Calculations on hexagonal V9 Zr1 (P$\bar{6}$m2) with AM05 yield a volume of the conventional unit cell (10 atoms) of 142.6 Å³ and a volume per atom of 14.26 Å³.

Calculations on hexagonal Mn3Ge (P63/mmc) with HSE06 yield a volume of the conventional unit cell of 132.3 Å³ and a number of formula units Z of 2.

Calculations on tetragonal Al1 Ba2 Sn3 Zn4 (P$\bar{4}$m2) with HSE06 yield a volume of the conventional unit cell of 249.0 Å³ and a number of atoms in the cell of 10.

With EAM (force field), we obtain for monoclinic Fe2 Ni1 Pt3 (C2/m) a volume of the conventional unit cell (12 atoms) of 153.1 Å³.

Calculations on CuAl2-type dimanganese boride with PET-OMat (a learned potential that was trained on PBE), at its own relaxed structure and not DFT's yield a volume of the conventional unit cell of 105.5 Å³ and a number of formula units Z of 4.

Calculations on orthorhombic Al1 Cu1 Ni1 (Imm2) with PET-OMat-S (machine-learned potential) yield a volume of the conventional unit cell of 72.41 Å³, a number of atoms in the cell of 6 and a volume per atom of 12.07 Å³.

Calculations on tetragonal N3 Sc1 V3 Zr2 (P4/mmm) with r2SCAN yield a volume of the conventional unit cell of 114.8 Å³ and a number of formula units Z of 1.

With rVV10, we obtain for BiSbOS2 (P4/nmm) a volume of the conventional unit cell (Z = 2) of 218.4 Å³.

With r2SCAN, we obtain for Li2AgBi (F-43m) a volume of the conventional unit cell (16 atoms) of 313.8 Å³ and a volume per atom of 19.61 Å³.

Calculations on orthorhombic Ag3 Ba2 Ga1 (Pmm2) with HSE12 yield a volume of the conventional unit cell of 180.6 Å³ and a number of atoms in the cell of 6.

Calculations on In2AlN3 (P-3m1) with r2SCAN yield a volume of the conventional unit cell (Z = 1) of 67.14 Å³ and a volume per atom of 11.19 Å³.

Calculations on orthorhombic In1 Ru2 Zr1 (Cmmm) with r2SCAN+SOC yield a volume of the conventional unit cell of 134.9 Å³, a number of formula units Z of 2 and a volume per atom of 16.86 Å³.